rhombohedral In₃GaSb₄ (space group R3m) | DFT-PBE | unit-cell volume (hexagonal axes, 24 atoms) 844.9 Å³ | volume per atom 35.20 Å³
rhombohedral Ga₃ScO₆ (space group R3) | DFT-PBE | unit-cell volume (hexagonal axes) 317.3 Å³ | number of formula units Z 3
monoclinic BiSbTe₃ (space group P2/m) | MACE-MPA-0+D3(BJ) (machine-learned potential) | unit cell volume 328.1 Å³ | number of atoms in the cell 10 | volume per atom 32.81 Å³
trigonal Ti₂AgAl₃ (space group P3m1) | DFT (r2SCAN) | volume of the unit cell 100.0 Å³ | number of atoms in the cell 6 | volume per atom 16.67 Å³
orthorhombic BNH₂ (space group Pmn2₁) | r2SCAN+rVV10 | volume of the conventional unit cell (Z = 2) 49.68 Å³
cubic silicon monoselenide (space group Fm3̄m) | r2SCAN+rVV10 | unit-cell volume 159.7 Å³ | number of formula units Z 4 | volume per atom 19.97 Å³
hexagonal Mn₃Cu₃SbP₂ (space group P6̄) | MACE-MPA-0 (machine-learned potential) (remark: not the ground state) | conventional cell volume (Z = 1) 128.2 Å³ | volume per atom 14.24 Å³
triclinic SnPbSi₃Ge₅ (space group P1) | GFN1-xTB (tight binding) | volume of the unit cell 254.2 Å³ | number of atoms in the cell 10
NbCrCo2 (space group Cmcm) | DFT (r2SCAN) | conventional cell volume 211.4 Å³ | number of atoms in the cell 16
rhombohedral RbK₂ScBr₆ (space group R3) | vdW-DF2 | volume of the conventional unit cell (hexagonal axes) 1174 Å³ | number of atoms in the cell 30
monoclinic InGa₃P₃As (space group Pm) | DFT (r2SCAN) | conventional cell volume (8 atoms) 177.2 Å³ | volume per atom 22.15 Å³
hexagonal SnGe (space group P6₃mc) | PET-OMat-S (machine-learned potential) | cell volume V 120.3 Å³ | number of formula units Z 2
orthorhombic platinum monosilicide | DFT (r2SCAN) | unit cell volume 120.8 Å³ | number of formula units Z 4
rhombohedral MnAuTe₂ (space group R3̄m) | r2SCAN+rVV10 | cell volume V (hexagonal axes, 12 atoms) 340.1 Å³
cubic Cu₂ZnPd (space group Fm3̄m) | DFT (r2SCAN) | cell volume V 206.5 Å³ | number of atoms in the cell 16
tetragonal TaPt₂ (space group I4/mmm) | r2SCAN+SOC | unit-cell volume 96.72 Å³ | number of atoms in the cell 6
orthorhombic MnFeCo₂Si₂ (space group Pmc2₁) | DFT-PBEsol | unit cell volume 134.0 Å³ | number of formula units Z 2
cubic CuSi (space group F4̄3m) | OFR2 | volume of the conventional unit cell 145.1 Å³ | number of atoms in the cell 8 | volume per atom 18.13 Å³
cubic CrW (space group Pm3̄m) | DFT (LDA) | cell volume 26.33 Å³ | number of atoms in the cell 2
trigonal GeSi₂ (space group P3m1) | DFT (LDA) | unit cell volume 246.0 Å³ | number of formula units Z 4 | volume per atom 20.50 Å³
Ag2ScGe (space group P4/mmm) | rVV10 | volume of the conventional unit cell (4 atoms) 75.91 Å³ | volume per atom 18.98 Å³
triclinic Hf₁₆O₃₁Te (space group P1) | DFT (r2SCAN) | cell volume V 571.7 Å³ | number of formula units Z 1
tetragonal Pd₂CuIn (space group P4/mmm) | vdW-DF-cx | volume of the unit cell (Z = 1) 60.87 Å³
trigonal Ni₂CuAl₃ (space group P3̄m1) | PET-OMat-S (machine-learned potential) | unit cell volume (Z = 1) 74.16 Å³ | volume per atom 12.36 Å³
tetragonal HgZn₄S₅ (space group I4̄m2) | hybrid DFT (HSE06) | unit cell volume 421.1 Å³ | number of formula units Z 2
monoclinic Pd₂ZnSi (space group P2₁) | DFT (r2SCAN) | cell volume 224.2 Å³ | number of atoms in the cell 16
orthorhombic cobaltous bromide (space group Ibam) | r2SCAN+U | unit cell volume (12 atoms) 396.4 Å³
tetragonal calcium disilicide (space group I4₁/amd) | PET-MAD-S 1.6 (machine-learned potential) | volume of the unit cell 245.7 Å³ | number of formula units Z 4 | volume per atom 20.48 Å³
cubic MgIn₂VF₆ (space group Fm3̄m) | r2SCAN+U | cell volume 562.4 Å³ | number of formula units Z 4
tetragonal Ca₄CdCu₃O₈ (space group I4/mmm) | MACE-MPA-0 (machine-learned potential) | conventional cell volume (32 atoms) 406.6 Å³ | volume per atom 12.71 Å³
monoclinic Ga₃AlN₄ (space group Cm) | GFN1-xTB (tight binding) | volume of the unit cell 204.8 Å³ | number of atoms in the cell 16
trigonal GaAl₂P₃ (space group P3m1) | DFT-PBE | cell volume (Z = 1) 125.2 Å³